Calculated properties

formula  space group  method  E_form [eV atom⁻¹]
ZnCr₂Se₂S₂  F-43m  r2SCAN  -0.96